Calculated properties

Compound, Space group, System, Theory, Remark, r²SCAN barrier height ΔE‡ for dissociating adsorbed N2 [eV], N2 dissociation TS energy (r2SCAN) [eV], N2 dissociated-state energy with the fragments next to each other (r2SCAN meta-GGA) [eV]
ZrRu3C, "Pm-3m, #221", (100) slab, DFT (r2SCAN), "on the ZrRu side of (100), next to Ru and Zr", 1.69, -0.44, -1.26